First-principles data

BiNiO₅As (space group P-1) by r2SCAN+U => energy above hull 0.0 meV/atom, density 6.71 g/cm³, formation energy with spin-orbit coupling -1.410 eV/atom
monoclinic hafnium oxide (space group P2₁/c), sulfur substituting for oxygen complexed with a fluorine interstitial defect by HSE06 hybrid DFT (remark: S_O–F_i can rearrange into a lower defect; shallow levels aren't counted) => lowest stable charge -1 e
CaI₂(0001)/Sr₂NI(10-14) stack by r2SCAN+rVV10 with HSE06 band edges => valence offset (film less substrate) -2.99 eV, conduction offset (film less substrate) -1.51 eV
Tm₂GeI₂ (space group R-3m) by r2SCAN+rVV10 => electron density of states mass 1.8 m_e, effective density of conduction states at 300 K 6.2e+19 per cm³, distance to the next conduction band 2.46 eV, hole mass 0.82 m_e, hole density of states mass 1.8 m_e, effective density of valence states at 300 K 6.1e+19 per cm³
Ba2SrCaSe4 (space group P2/m) by r2SCAN+rVV10 => rms displacement along one axis at 298 K (Ba) 0.099 Å, rms displacement along one axis at 298 K (Sr) 0.097 Å, rms displacement along one axis at 298 K (Ca) 0.107 Å, rms displacement along one axis at 298 K (Se) 0.100 Å
Al4SiC4 (space group P63mc), +3% uniaxial strain along [1-100], other dimensions held by PET-OMat-S+D3(BJ) (machine-learned potential) (remark: without LO-TO splitting) => highest zone-center phonon 872 cm-1
Mn₂LaSi₂ (space group I4/mmm), double counting: fixed, kelvin: 600 by r2SCAN+DMFT at 600 K with a fixed double counting => magnetic ions' share of the states at the poorer edge of the gap by DMFT, taken as 0 if there is no gap or a wide band sets it 0.00 %
calcium superoxide (Ca(O₂)₂) (space group P2/m) by r2SCAN+rVV10 => elastic constant (C11) 166 GPa, elastic constant (C12) 47.9 GPa, elastic constant (C13) 12.9 GPa, elastic constant (C22) 149 GPa, elastic constant (C23) 7.8 GPa, elastic constant (C33) 31.2 GPa
GdScO₃(100)/Cu₃NbS₄(110) stack by r2SCAN+rVV10 with HSE06 band edges (remark: 4f levels left out) => valence offset (film less substrate) -1.39 eV, conduction offset (film less substrate) 2.31 eV
PtCoMnV (space group Pmmm) by r2SCAN meta-GGA => site moments (V) -1.88 μB, site moments (Mn) 3.45 μB, site moments (Co) 1.55 μB, site moments (Pt) 0.05 μB
Zn₅Sc₆ (space group Immm) by r2SCAN meta-GGA => interband ε2 (3 eV) 11, interband ε2 (5 eV) 6.9
BeRh₄Si₂ (space group P4/mmm) by r2SCAN meta-GGA => formation energy -0.9 eV/atom
PtMoTa₆ (space group I4/mmm) by r2SCAN meta-GGA => shear modulus 91.9 GPa, Young's modulus 243 GPa, Poisson ratio 0.32, density 16.6 g/cm³, hydrostatic bulk modulus 229 GPa, universal anisotropy index 0.24
V₂PaTl₃S₆ (space group C2/m) by HSE06 hybrid DFT => calculated least direct gap 1.16 eV, calculated band gap with spin-orbit coupling 1.01 eV
CrCsSO₆ (space group P312), parallel spins by HSE06 hybrid DFT => magnetic moment 0.1 μB/atom
a-Ta₀.₆Al₀.₄O₂.₁/4H-SiC interface by dielectric-dependent PBE0 (remark: a learned potential made the glass) => calculated insulator gap 6.367 eV